Computed values

We ran r²SCAN on NbTiO4 [#65] and found that its conventional cell volume (Z = 2) is 133.3 Å³ and its volume per atom is 11.11 Å³.
We ran r²SCAN+D4 on C5H8N2Cl2 [#63] and found that its volume of the conventional unit cell is 747.3 Å³, its number of atoms in the cell is 68 and its volume per atom is 10.99 Å³.